Computed values

* Sr6Mg23 intermetallic (space group #225), (111) surface plane, top layer 2 Mg (out of 3 Mg), then Mg: DFT (r2SCAN) work function 3.44 eV
* Mg2Ti3Ga2C2 (magnesium titanium gallium carbide) (space group #164), (0001) surface plane: DFT (r2SCAN) work function 3.94 eV
* Pd5B2 (space group C2/c), (110) surface, ending in half a plane of Pd over PdB: DFT (r2SCAN) work function 4.57 eV
* Zr9S2 (zirconium sulfide) (space group #141), (101) surface plane, top layer Zr, then Zr and 3 Zr: DFT (r2SCAN) work function 3.39 eV
* HoAgSn intermetallic (space group #186), (10-10) surface plane, top layer half a plane of Ho, then AgSn: DFT (r2SCAN) work function 2.70 eV
* VCr2C (vanadium chromium carbide) (space group #63), (112) surface plane, NM calculation: DFT (r2SCAN) work function 4.54 eV
* Ca2Fe9O13 (calcium iron oxide) (space group #12), (001) surface plane, top layer half a plane of CaO, then O: DFT (r2SCAN) work function 2.95 eV
* AmOBr, free-standing 2D crystal, under an in-plane biaxial strain of +0.75%: DFT-PBEsol (remark: doubtful) work function 5.32 eV
* TaPt4 intermetallic (space group #87), (110) surface plane: DFT (r2SCAN) work function 4.98 eV
* RhCu3 intermetallic (space group #139), (100) surface plane, 3.7 Å thick film: DFT-PBEsol work function 4.93 eV
* LiSn4Se5 (lithium tin selenide) (space group #87), (001) surface plane: r²SCAN+rVV10 work function 4.58 eV
* Y3Mg3IrPdCu (space group P-6), (11-20) surface, ending in Mg over Y: DFT (r2SCAN) work function 3.12 eV
* Zr3Te2 (zirconium telluride) (space group #139), (001) surface plane: DFT (LDA) work function 4.33 eV
* La2Rh6B (lanthanum rhodium boride) (space group #225), (100) surface plane, top layer La2Rh2, then Rh4B: DFT (r2SCAN) work function 2.98 eV
* Hf6C (hafnium carbide) (space group #162), (0001) surface plane: DFT (r2SCAN) work function 4.44 eV
* C14 HfAl2, (0001) surface plane, top layer Hf, then Al: DFT (r2SCAN) work function 3.60 eV